First-principles data

r2SCAN meta-GGA run on ZrCu6Al6 (Immm) finished: colour CIELAB (L*) = 79, colour CIELAB (a*) = 0.00, colour CIELAB (b*) = 2, colour CIELAB (C*) = 2
r2SCAN meta-GGA run on Al2Ni2Y (I4/mmm) finished: colour CIELAB (L*) = 81, colour CIELAB (a*) = -1, colour CIELAB (b*) = 13, colour CIELAB (C*) = 13
r2SCAN meta-GGA run on MgRuB (Cmcm) finished: colour CIELAB (L*) = 66, colour CIELAB (a*) = -1, colour CIELAB (b*) = -4, colour CIELAB (C*) = 4
r2SCAN meta-GGA run on RuTcTi2 (Fm-3m) finished: colour CIELAB (L*) = 83, colour CIELAB (a*) = -3, colour CIELAB (b*) = 2, colour CIELAB (C*) = 4
r2SCAN meta-GGA run on Nb3TiSc3N8 (R-3m) finished: colour CIELAB (L*) = 63, colour CIELAB (a*) = 2, colour CIELAB (b*) = -7, colour CIELAB (C*) = 7
r2SCAN meta-GGA run on SnAgPt6 (P4/mmm) finished: colour CIELAB (L*) = 84, colour CIELAB (a*) = 0.00, colour CIELAB (b*) = 5, colour CIELAB (C*) = 5
r2SCAN meta-GGA run on D019 Mn3Ge finished: colour CIELAB (L*) = 76, colour CIELAB (a*) = 1, colour CIELAB (b*) = 2, colour CIELAB (C*) = 2
r2SCAN meta-GGA run on Zn2Ba3Ge3 (Cmcm) finished: colour CIELAB (L*) = 78, colour CIELAB (a*) = 0.00, colour CIELAB (b*) = -2, colour CIELAB (C*) = 2
r2SCAN meta-GGA run on Al2Au8Mg (C2/m) finished: colour CIELAB (L*) = 88, colour CIELAB (a*) = -1, colour CIELAB (b*) = 6, colour CIELAB (C*) = 6
r2SCAN meta-GGA run on SnPd3Sr3 (Cmcm) finished: colour CIELAB (L*) = 75, colour CIELAB (a*) = 3, colour CIELAB (b*) = 3, colour CIELAB (C*) = 5
r2SCAN meta-GGA run on GaSc4PSe2 (P2/m) finished: colour CIELAB (L*) = 68, colour CIELAB (a*) = 2, colour CIELAB (b*) = 4, colour CIELAB (C*) = 4
r2SCAN meta-GGA run on Ga3Ir2Sr3 (Cmcm) finished: colour CIELAB (L*) = 76, colour CIELAB (a*) = -4, colour CIELAB (b*) = 0.00, colour CIELAB (C*) = 4
r2SCAN meta-GGA run on InAu4Ba2Si3 (P-4m2) finished: colour CIELAB (L*) = 78, colour CIELAB (a*) = -1, colour CIELAB (b*) = 6, colour CIELAB (C*) = 7
r2SCAN+rVV10 run on AgBa2Sb3 (Fmmm) finished: colour CIELAB (L*) = 72, colour CIELAB (a*) = 1, colour CIELAB (b*) = -1, colour CIELAB (C*) = 1
r2SCAN meta-GGA run on Au6Sr2Ba (P6/mmm) finished: colour CIELAB (L*) = 74, colour CIELAB (a*) = -8, colour CIELAB (b*) = 10, colour CIELAB (C*) = 12
r2SCAN meta-GGA run on Sc4CSe3 (I4/mmm) finished: colour CIELAB (L*) = 57, colour CIELAB (a*) = 0.00, colour CIELAB (b*) = -5, colour CIELAB (C*) = 5
r2SCAN meta-GGA run on Al2Fe3Si4 (Cmcm) finished: colour CIELAB (L*) = 71, colour CIELAB (a*) = 0.00, colour CIELAB (b*) = -1, colour CIELAB (C*) = 1
r2SCAN meta-GGA run on Sn2Ga3RhSc3 (P-62m) finished: colour CIELAB (L*) = 76, colour CIELAB (a*) = 0.00, colour CIELAB (b*) = -2, colour CIELAB (C*) = 2
r2SCAN meta-GGA run on AgPd2Y (P4/mmm) finished: colour CIELAB (L*) = 78, colour CIELAB (a*) = 2, colour CIELAB (b*) = 3, colour CIELAB (C*) = 4
r2SCAN meta-GGA run on Sn3Zn6Sr2 (P-62m) finished: colour CIELAB (L*) = 80, colour CIELAB (a*) = -4, colour CIELAB (b*) = -5, colour CIELAB (C*) = 6
r2SCAN meta-GGA run on CuMgLaSi2 (I-4m2) finished: colour CIELAB (L*) = 75, colour CIELAB (a*) = -1, colour CIELAB (b*) = -3, colour CIELAB (C*) = 3
r2SCAN meta-GGA run on ordered Ta0.5Nb0.5W7 (Cmmm) finished: colour CIELAB (L*) = 79, colour CIELAB (a*) = 1, colour CIELAB (b*) = 3, colour CIELAB (C*) = 3
r2SCAN meta-GGA run on Pd4Co2As3 (Amm2) finished: colour CIELAB (L*) = 78, colour CIELAB (a*) = -1, colour CIELAB (b*) = 1, colour CIELAB (C*) = 2
r2SCAN meta-GGA run on CoNiAs4 (P2/m) finished: colour CIELAB (L*) = 79, colour CIELAB (a*) = -3, colour CIELAB (b*) = 1, colour CIELAB (C*) = 3
r2SCAN meta-GGA run on NaLi2In6 (Immm) finished: colour CIELAB (L*) = 85, colour CIELAB (a*) = -3, colour CIELAB (b*) = -3, colour CIELAB (C*) = 4
r2SCAN meta-GGA run on Sc6SbSe5 (C2/m) finished: colour CIELAB (L*) = 50, colour CIELAB (a*) = 7, colour CIELAB (b*) = -13, colour CIELAB (C*) = 15
r2SCAN meta-GGA run on Al3Ba2Si (Pmm2) finished: colour CIELAB (L*) = 69, colour CIELAB (a*) = 3, colour CIELAB (b*) = -6, colour CIELAB (C*) = 7
r2SCAN meta-GGA run on Ga6InMg2 (Immm) finished: colour CIELAB (L*) = 87, colour CIELAB (a*) = -1, colour CIELAB (b*) = -2, colour CIELAB (C*) = 2
r2SCAN meta-GGA run on V2Mn (I4/mmm) finished: colour CIELAB (L*) = 82, colour CIELAB (a*) = -1, colour CIELAB (b*) = 1, colour CIELAB (C*) = 1
r2SCAN+rVV10 run on GaYI (P-3m1) finished: colour CIELAB (L*) = 71, colour CIELAB (a*) = 2, colour CIELAB (b*) = 10, colour CIELAB (C*) = 11
r2SCAN meta-GGA run on AlNiZr (Pnma) finished: colour CIELAB (L*) = 75, colour CIELAB (a*) = 0.00, colour CIELAB (b*) = 3, colour CIELAB (C*) = 3
r2SCAN meta-GGA run on ZnNi2Sr (R3m) finished: colour CIELAB (L*) = 76, colour CIELAB (a*) = 0.00, colour CIELAB (b*) = -6, colour CIELAB (C*) = 6